DFT results

| Formula | Space group | Functional | Result |
|---|---|---|---|
| orthorhombic In5Al2PAs6 | Imm2 | PET-OMAD-S+D3(BJ) (machine-learned potential) | cell volume 711.9 Å³; number of formula units Z 2 |
| hexagonal Mg4Pd2GaAl | P-6m2 | PBEsol | volume of the conventional unit cell 142.1 Å³; number of formula units Z 1 |
| cubic ordered Cu3Ta0.5Nb0.5Se4 | F-43m | r2SCAN | conventional cell volume (64 atoms) 1455 Å³ |
| cubic CuRh2O4 | - | PBEsol | conventional cell volume (56 atoms) 608.8 Å³; volume per atom 10.87 Å³ |